AgIr₃Ni₂ (P3m1, no. 156) by RPBE → cell volume V (Z = 1) 85.93 Å³
F₆Fr₂InNa (Fm3̄m, no. 225) by r2SCAN+D4+SOC → cell volume V (40 atoms) 724.5 Å³
Au2InPdSb2 (R3m) by DFT (r2SCAN) → cell volume V (hexagonal axes, Z = 3) 416.3 Å³
C₃Fe₁₇Sc₂ (R3̄m, no. 166) by DFT (PBEsol) → cell volume V (hexagonal axes) 731.4 Å³, number of atoms in the cell 66, volume per atom 11.08 Å³